Rb3LaBi2Te6 (C2/m); r2SCAN+rVV10; formation energy: -1.06 eV/atom
NaCrVF₆ (P3̄1c, No. 163); r2SCAN+U; formation energy: -3.04 eV/atom
ordered YZnAl₂Si₀.₅Ge₀.₅ (Amm2, No. 38); PET-OMat-S (machine-learned potential); formation energy: -0.36 eV/atom
ordered Cs₀.₅K₀.₅GeH₃ (Pm, No. 6); vdW-DF3-opt2; formation energy: -0.19 eV/atom
Zr2Ti2Zn (Cmmm); PET-OMat-S (machine-learned potential); formation energy: -0.04 eV/atom
ordered In₀.₆Al₀.₄As₀.₆P₀.₄ (R3m, No. 160); rev-vdW-DF2 (remark: doubtful: it includes the strain energy of another functional's geometry); formation energy: -0.30 eV/atom
Fe3Al2Si3O12 (Ia-3d); BEEF-vdW; formation energy: -2.27 eV/atom; vs lab value: formation enthalpy -5265.5 kJ/mol (almandine, 298 K, assessed for consistency with phase equilibria)
Co13Ga9 (C2/m); DFT (r2SCAN); formation energy: -0.11 eV/atom
La₂Hg₃Sn₃ (Pmmm, No. 47); r2SCAN+rVV10; formation energy: -0.58 eV/atom
BaSiSe₃ (C2/m, No. 12); AM05; formation energy: -1.21 eV/atom
RuIrZnSn (F4̄3m, No. 216); DFT (r2SCAN); formation energy: -0.19 eV/atom
InB4P3Sb2 (R3m); vdW-DF2; formation energy: 0.23 eV/atom
Mn₂Ni₂GeTe (I4̄2d, No. 122); DFT (r2SCAN); formation energy: -0.30 eV/atom
Zr₂Ni₃P₃ (Pnma, No. 62); DFT (r2SCAN); formation energy: -1.14 eV/atom
GdCuTeS (P2₁/c, No. 14); DFT (r2SCAN); formation energy: -1.35 eV/atom
V₂O₃(SO₄)₂ (P2₁/c, No. 14); DFT (r2SCAN); formation energy: -1.86 eV/atom